Simulation summary

Formula & Symmetry & Method & Result \\
\hline
Ca$_2$CrO$_4$ & C2 & HSE06 & largest absolute integrated magnetization in any Cr atomic sphere 1.63 μ_B \\
Hg$_2$InF$_8$ & C2/m & HSE06 & largest absolute integrated magnetization in any F atomic sphere 0.25 μ_B; largest absolute integrated magnetization in any Hg atomic sphere 0.17 μ_B \\
SrPa(BO$_3$)$_2$ & R$\bar{3}$ & HSE06 & largest absolute integrated magnetization in any Pa atomic sphere 0.81 μ_B \\
CaCuMg30O32 & P4/mmm & HSE06 & largest absolute integrated magnetization in any Cu atomic sphere 0.75 μ_B \\
AuU(PO$_4$)$_2$ & C2/m & HSE06 & largest absolute integrated magnetization in any U atomic sphere 0.89 μ_B \\
CrV2O6 & P-1 & HSE06 & largest absolute integrated magnetization in any Cr atomic sphere 2.40 μ_B; largest absolute integrated magnetization in any V atomic sphere 0.74 μ_B \\
TiV$_4$S$_8$ & P6$_3$/mmc & HSE06 & largest absolute integrated magnetization in any V atomic sphere 1.29 μ_B \\
C$_{10}$H$_{18}$CuN$_2$O$_8$ & P2$_1$/c & HSE06 & largest absolute integrated magnetization in any Cu atomic sphere 0.79 μ_B \\
NaAgMn$_2$Br$_6$ & R3 & HSE06 & largest absolute integrated magnetization in any Mn atomic sphere 4.55 μ_B \\
Na4Cd3PaO8 & R-3m & HSE06 & largest absolute integrated magnetization in any O atomic sphere 0.32 μ_B \\
CaRuO4 & I41/amd & HSE06 & largest absolute integrated magnetization in any Ru atomic sphere 0.82 μ_B; largest absolute integrated magnetization in any O atomic sphere 0.17 μ_B \\
Ba3FeTa2O9 & C2/m & HSE06 & largest absolute integrated magnetization in any Fe atomic sphere 3.52 μ_B \\
NiTeO2 & R-3m & HSE06 & largest absolute integrated magnetization in any Ni atomic sphere 1.70 μ_B \\
CaCrSi$_2$O$_6$ & Pbca & HSE06 & largest absolute integrated magnetization in any Cr atomic sphere 3.10 μ_B \\
Ag3MoBr6Cl2 & C2/m & HSE06 & largest absolute integrated magnetization in any Mo atomic sphere 1.62 μ_B; largest absolute integrated magnetization in any Cl atomic sphere 0.14 μ_B; largest absolute integrated magnetization in any Ag atomic sphere 0.13 μ_B \\
Ba$_3$CeCr$_2$O$_9$ & C2 & HSE06 & largest absolute integrated magnetization in any Cr atomic sphere 1.69 μ_B \\
Rb3LiV2F9 & C2/m & HSE06 & largest absolute integrated magnetization in any V atomic sphere 1.88 μ_B \\
Ca$_4$MnO$_5$ & I4/m & HSE06 & largest absolute integrated magnetization in any Mn atomic sphere 4.34 μ_B \\